Calculated properties

triclinic TlW(PO4)2 (P-1, No. 2) by r2SCAN+U -> volume of the conventional unit cell (Z = 1) 177.5 Å³
monoclinic TaWGe2 (Pm, No. 6) by DFT (PBEsol) -> volume of the conventional unit cell 65.20 Å³, number of atoms in the cell 4
willemite-II silicon nitride (I-43d, No. 220) by non-SCC DFTB (tight binding) -> volume of the conventional unit cell (Z = 4) 266.3 Å³
trigonal KBiVBr6 (P-31c, No. 163) by r2SCAN+U+rVV10 -> volume of the conventional unit cell (Z = 2) 606.1 Å³
orthorhombic LaScNi2 (Amm2, No. 38) by DFT (r2SCAN) -> volume of the conventional unit cell (Z = 2) 154.8 Å³
tetragonal Ti3TcH4 (P4/mmm, No. 123) by DFT (r2SCAN) -> volume of the conventional unit cell (Z = 1) 72.88 Å³, volume per atom 9.110 Å³
orthorhombic CSi4 (Imm2, No. 44) by CHGNet 0.3.0 (machine-learned potential) (remark: doubtful: it relaxed to a cell whose proportions differ from the given one's by over 8%) -> volume of the conventional unit cell (20 atoms) 307.8 Å³
monoclinic InGa2AlP4 (Pm, No. 6) by DFT-LDA -> volume of the conventional unit cell 168.1 Å³, number of formula units Z 1, volume per atom 21.01 Å³
hexagonal niobium (P63/mmc, No. 194) by MACE-MPA-0 (machine-learned potential) -> volume of the conventional unit cell (12 atoms) 226.6 Å³
monoclinic K2AcIrO6 (C2/m, No. 12) by DFT (r2SCAN) -> volume of the conventional unit cell 323.0 Å³, number of atoms in the cell 20
CuCdVO4 (Cmcm) by PBE+U -> volume of the conventional unit cell 369.3 Å³, number of atoms in the cell 28, volume per atom 13.19 Å³
Mg2Pt9Ru (P4/mmm) by DFT (PBEsol) -> volume of the conventional unit cell 178.1 Å³, number of atoms in the cell 12